At the MACE-MPA-0 (machine-learned potential) level, KLaNb$_2$O$_6$ (P4/mmm) shows a unit cell volume of 134.9 Å³ and a number of atoms in the cell of 10. At the DFT (r2SCAN) level, Mg3In28CrN32 (P3m1) shows a unit cell volume (64 atoms) of 971.5 Å³. According to r2SCAN+rVV10, TlLaTiO$_4$ (P4/nmm) has a unit cell volume (Z = 2) of 208.0 Å³ and a volume per atom of 14.86 Å³. At the GFN1-xTB (tight binding) level, Pd$_8$Al (I4/mmm) shows a unit cell volume of 278.0 Å³ and a number of formula units Z of 2. At the DFT (LDA) level, half-Heusler LiAlSn (F-43m) shows a unit cell volume of 252.2 Å³ and a number of atoms in the cell of 12. According to DFT-PBE, Ba3SmCrTe6 (R-3c) has a unit cell volume (hexagonal axes, Z = 6) of 2359 Å³ and a volume per atom of 35.74 Å³. According to DFT-PBEsol, UHf3C4 (P4/nmm) has a unit cell volume (16 atoms) of 204.5 Å³. According to hybrid DFT (HSE06), trigonal Na$_3$InCl$_6$ has a unit cell volume (20 atoms) of 525.1 Å³. At the PBE+D3 level, B2 LiHg shows a unit cell volume of 34.75 Å³ and a number of formula units Z of 1. According to DFT (r2SCAN), SnSiO$_4$ (P2$_1$) has a unit cell volume of 280.3 Å³ and a number of formula units Z of 4. According to DFT (r2SCAN), CmTa$_2$O$_7$ (C2/m) has a unit cell volume of 487.6 Å³ and a number of atoms in the cell of 40. At the DFT (r2SCAN) level, CsK$_2$RhF$_6$ (R3m) shows a unit cell volume (hexagonal axes, Z = 3) of 543.9 Å³ and a volume per atom of 18.13 Å³.